Calculated properties

Li₅VO₄ in P1̄ by r²SCAN+U -> total magnetic moment per atom 0.00 Bohr magnetons per atom
Ni15Cu4Ge in P4/mmm by r²SCAN -> total magnetic moment per atom 0.38 Bohr magnetons per atom